compound  space group  case  method  remark  result
LaHf2Ni9  #166  -  r2SCAN  -  bulk modulus K 171 GPa
Sr3Ag3Zn8  Immm  -  r2SCAN  -  number of 4d electrons per silver atom in filled states 9.9; silver 4d band centre (filled states only, Fermi level at zero) -5.03 eV; number of 3d electrons per zinc atom in filled states 10; zinc 3d band centre (filled states only, Fermi level at zero) -7.44 eV
La2Pd4Sb2AsP  #115  (1+1) SL  r2SCAN  -  volumetric mass density 8.347 g/cm3; average nearest-neighbor distance 2.713 angstrom; lattice parameter a 4.564 angstrom; lattice constant c 10.05 angstrom; mean bond length at the P site for 4-fold coordination 2.490 angstrom; mean bond length at the As site for 4-fold coordination 2.490 angstrom
orthorhombic cesium lead bromide  -  -  r2SCAN+rVV10  -  number of 5p electrons per cesium atom in filled states 6.0; cesium 5p band centre (filled states only, valence band top at zero) -7.65 eV; number of 6s electrons per lead atom in filled states 2.0; lead 6s band centre (filled states only, valence band top at zero) -7.04 eV; number of 6p electrons per lead atom in filled states 1.4; number of 4p electrons per bromine atom in filled states 5.5
Y2Ru3Ge  #166  -  r2SCAN  -  V_zz at the Ge nucleus -6.20 ×10²¹ V/m²; Ge quadrupolar asymmetry parameter η_Q 0.00; magnitude of the Ge quadrupole coupling constant 29.4 MHz; highest Ge NQR frequency 4.90 MHz
Ba3CrO5  #140  -  r2SCAN  -  formation energy from the elements -2.79 eV atom⁻¹
YIrAl2  #63  -  TM  -  formation energy from the elements -0.79 eV atom⁻¹
Mg8Sn3Ge  #221  -  r2SCAN  -  shear modulus 39.0 GPa; E 92.0 GPa; Poisson's coefficient ν 0.18; volumetric mass density 3.49 g/cm3; bulk modulus of elasticity 48.1 GPa; universal elastic anisotropy (A_U) 0.02
YC2  C2/c  -  HSE12s  -  D(E) averaged from about 0.2 eV below to about 0.2 eV above E_F 0.218 states/eV per atom
Zr2Rh2Zn  Immm  -  r2SCAN  -  product of resistivity and electron mean free path along the least favourable axis 15.7 ×10⁻¹⁶ Ω m²
TlGaSi3O8  #2  -  r2SCAN  -  V_zz at the Tl nucleus -9.32 ×10²¹ V/m²; Tl quadrupolar asymmetry parameter η_Q 0.68; V_zz at the Ga nucleus -2.55 ×10²¹ V/m²; Ga quadrupolar asymmetry parameter η_Q 0.25; magnitude of the Ga quadrupole coupling constant 10.5 MHz; highest Ga NQR frequency 5.33 MHz
Al4N2PAs  R3m  neutral P-on-As antisite, 32-atom cell  HSE06  -  D(E) averaged from about 0.4 eV below to about 0.4 eV above E_F 0.045 states/eV per atom
Sr2ZnAsP  Cmc21  -  HSE06+SOC  -  undoped thermopower at 900 K with ∇T along a -304 μV K⁻¹; intrinsic Seebeck coefficient along the b axis at 900 K 121 μV K⁻¹; undoped c-axis Seebeck coefficient at 900 K -519 μV K⁻¹
amorphous (SiO2)0.857(B2O3)0.143  -  -  r2SCAN+rVV10  a learned potential made the glass; the cells have voids  c_v (harmonic, 100 K) 0.276 J g⁻¹ K⁻¹; c_v (harmonic, 150 K) 0.425 J g⁻¹ K⁻¹; c_v (harmonic, 200 K) 0.553 J g⁻¹ K⁻¹; c_v (harmonic, 250 K) 0.664 J g⁻¹ K⁻¹; c_v (harmonic, 300 K) 0.759 J g⁻¹ K⁻¹; c_v (harmonic, 400 K) 0.909 J g⁻¹ K⁻¹
MgCu2  #194  (10-13) slab  r2SCAN  -  surface formation energy 1.39 J/m2
NiPdSi  P4/nmm  -  LAK  doubtful: it includes the strain energy of another functional's geometry  formation energy from the elements -0.52 eV atom⁻¹
Ga0.625In0.375Se  #194  configurationally random alloy  HSE06  -  theoretical fundamental gap including spin–orbit effects 1.54 eV; theoretical E_g bowing factor 0.30 eV
Pt5Ge  #2  -  r2SCAN  -  V_zz at the Ge nucleus 8.82 ×10²¹ V/m²; Ge quadrupolar asymmetry parameter η_Q 0.75; magnitude of the Ge quadrupole coupling constant 41.8 MHz; highest Ge NQR frequency 6.63 MHz
Mg9InSi2  #123  -  SevenNet-0 (machine-learned potential)  without LO-TO splitting  highest phonon wavenumber at q = 0 (without LO–TO splitting) 233 1/cm
MnAu6Ge  #139  -  r2SCAN  -  unscreened Drude plasma energy 5.87 eV; smallest principal value of unscreened ħω_p 5.06 eV; −ε′/ε″ (633 nm) 0.55; absorptance averaged over the solar spectrum in the opaque limit 33 %; VLT (10 nm film) 28 %; width of the hyperbolic frequency range 0.00 eV
Y2MgCu3  P-3m1  -  r2SCAN  -  volume-normalised absorption cross-section of a small spherical particle in water over 400–700 nm 29 μm²/μm³; volume-normalised absorption cross-section of a small spherical particle in water over 700–1350 nm 6.6 μm²/μm³
ilmenite-type zinc metagermanate  -  +1.5% shear deformation between [0001] and [1-100]  HSE06  -  electron effective mass 0.27 m_e
C10H5F3N4S  #2  -  r2SCAN+rVV10  -  V_zz at the S nucleus 19.5 ×10²¹ V/m²; S quadrupolar asymmetry parameter η_Q 1; magnitude of the S quadrupole coupling constant 32.7 MHz; highest S NQR frequency 18.9 MHz
C18H10Cl8CuF4N2S2  P-1  -  r2SCAN+rVV10  -  formation energy from the elements -0.27 eV atom⁻¹